formula  symmetry  functional  formation energy referenced to the Cm phases of MgCdS2 and MgCdTe2 [meV per atom]
monoclinic Cd2 Mg2 S1 Te3  Cm  r²SCAN0  12.79